## ThSiO4 (I41/amd)
r2SCAN results
volume of the unit cell: 323.6 Å³
number of formula units Z: 4